formula	symmetry	system	method	remark	result
rhombohedral Ca1 Se1 Sr1 Te1	#160	holes in the valence band	HSE06+SOC	-	maximum power factor per unit relaxation time (PF/τ) for Seebeck magnitudes ≥ 100 μV/K at 300 K 2.6 ×10¹⁰ W/(m K² s); maximum power factor per unit relaxation time (PF/τ) for Seebeck magnitudes ≥ 100 μV/K at 600 K 11 ×10¹⁰ W/(m K² s)
anorpiment (As2S3)	P-1	holes	r2SCAN+SOC	-	maximum power factor divided by relaxation time at 300 K 5.6 ×10¹⁰ W/(m K² s); maximum power factor divided by relaxation time at 600 K 12 ×10¹⁰ W/(m K² s); maximum power factor divided by relaxation time at 900 K 16 ×10¹⁰ W/(m K² s)
LiSrAl3N4	P-1	electrons	HSE06+SOC	-	maximum power factor divided by relaxation time at 300 K 8.8 ×10¹⁰ W/(m K² s); maximum power factor divided by relaxation time at 600 K 26 ×10¹⁰ W/(m K² s); maximum power factor divided by relaxation time at 900 K 41 ×10¹⁰ W/(m K² s)
tetragonal Ca1 P2 Ru2	#139	conduction electrons	r2SCAN+SOC	The undoped crystal's own electrons and holes change the coefficient by 10 μV/K or more up to 10²¹ per cm³ at 300 K, up to 10²¹ at 600 K and up to 10²¹ at 900 K, and the second set's often at heavier doping and lower temperature too. Those values hang on the overlap, and on giving electrons and holes the same relaxation time. r2SCAN can close a real gap. HSE06 gives these bands no gap	maximum power factor divided by relaxation time at 300 K 0.021 ×10¹⁰ W/(m K² s); maximum power factor divided by relaxation time at 600 K 0.081 ×10¹⁰ W/(m K² s); maximum power factor divided by relaxation time at 900 K 0.12 ×10¹⁰ W/(m K² s)
Sr2Sb2O2S3	C2/m	holes	HSE06+SOC	-	maximum power factor divided by relaxation time at 300 K 8.3 ×10¹⁰ W/(m K² s); maximum power factor divided by relaxation time at 600 K 27 ×10¹⁰ W/(m K² s); maximum power factor divided by relaxation time at 900 K 47 ×10¹⁰ W/(m K² s)
rhombohedral As1 In1 Se1 Zn1	#160	holes in the valence band	HSE06+SOC	-	maximum power factor per unit relaxation time (PF/τ) for Seebeck magnitudes ≥ 100 μV/K at 300 K 3.3 ×10¹⁰ W/(m K² s); maximum power factor per unit relaxation time (PF/τ) for Seebeck magnitudes ≥ 100 μV/K at 600 K 15 ×10¹⁰ W/(m K² s)
tetragonal Ag1 Bi1 Ca1 F6	#102	holes in the valence band	HSE06+SOC	The holes are so heavy that they may hop rather than move in bands, which the calculation assumes	maximum power factor divided by relaxation time at 300 K 8.2 ×10¹⁰ W/(m K² s); maximum power factor divided by relaxation time at 600 K 8.0 ×10¹⁰ W/(m K² s); maximum power factor divided by relaxation time at 900 K 6.5 ×10¹⁰ W/(m K² s)
Ruddlesden-Popper Ba2PbO4	-	conduction electrons	r2SCAN+SOC	-	maximum power factor per unit relaxation time (PF/τ) for Seebeck magnitudes ≥ 100 μV/K at 600 K 7.6 ×10¹⁰ W/(m K² s); maximum power factor per unit relaxation time (PF/τ) for Seebeck magnitudes ≥ 100 μV/K at 900 K 16 ×10¹⁰ W/(m K² s)
orthorhombic Ba1 In2 Te4	#66	holes in the valence band	r2SCAN+SOC	The undoped crystal's own electrons and holes change the coefficient by 10 μV/K or more up to 10¹⁸ per cm³ at 900 K, and the second set's often at heavier doping and lower temperature too. Those values hang on the gap, and on giving electrons and holes the same relaxation time. r2SCAN usually makes a gap too narrow. HSE06 gives these bands a gap of 1.40 eV	maximum power factor divided by relaxation time at 300 K 8.1 ×10¹⁰ W/(m K² s); maximum power factor divided by relaxation time at 600 K 19 ×10¹⁰ W/(m K² s); maximum power factor divided by relaxation time at 900 K 28 ×10¹⁰ W/(m K² s)
cubic C1 Rh3 Tm1	#221	conduction electrons	hybrid DFT (HSE06)	-	maximum power factor divided by relaxation time at 300 K 1.3 ×10¹⁰ W/(m K² s); maximum power factor divided by relaxation time at 600 K 4.5 ×10¹⁰ W/(m K² s); maximum power factor divided by relaxation time at 900 K 6.9 ×10¹⁰ W/(m K² s)
rhombohedral B12 Br1 H12 Rb3	#166	holes in the valence band	r2SCAN+SOC	-	maximum power factor divided by relaxation time at 300 K 9.7 ×10¹⁰ W/(m K² s); maximum power factor divided by relaxation time at 600 K 10 ×10¹⁰ W/(m K² s); maximum power factor divided by relaxation time at 900 K 9.5 ×10¹⁰ W/(m K² s)
orthorhombic Ba1 Mg2 Se3	#71	holes in the valence band	r2SCAN+SOC	-	maximum power factor per unit relaxation time (PF/τ) for Seebeck magnitudes ≥ 100 μV/K at 300 K 3.2 ×10¹⁰ W/(m K² s)
orthorhombic F1 O2 V1	#62	conduction electrons	HSE06+SOC	-	maximum power factor divided by relaxation time at 300 K 11 ×10¹⁰ W/(m K² s); maximum power factor divided by relaxation time at 600 K 19 ×10¹⁰ W/(m K² s); maximum power factor divided by relaxation time at 900 K 18 ×10¹⁰ W/(m K² s)
trigonal Al1 Ge1 P1	#156	holes in the valence band	HSE06+SOC	-	maximum power factor divided by relaxation time at 300 K 4.7 ×10¹⁰ W/(m K² s); maximum power factor divided by relaxation time at 600 K 14 ×10¹⁰ W/(m K² s); maximum power factor divided by relaxation time at 900 K 25 ×10¹⁰ W/(m K² s)
orthorhombic Ag1 S3 Ta1	#63	holes in the valence band	HSE06+SOC	-	maximum power factor divided by relaxation time at 300 K 4.0 ×10¹⁰ W/(m K² s); maximum power factor divided by relaxation time at 600 K 11 ×10¹⁰ W/(m K² s); maximum power factor divided by relaxation time at 900 K 20 ×10¹⁰ W/(m K² s)
tetragonal Ba1 Hf1 N2	#129	conduction electrons	HSE06+SOC	-	maximum power factor divided by relaxation time at 300 K 7.0 ×10¹⁰ W/(m K² s); maximum power factor divided by relaxation time at 600 K 18 ×10¹⁰ W/(m K² s); maximum power factor divided by relaxation time at 900 K 36 ×10¹⁰ W/(m K² s)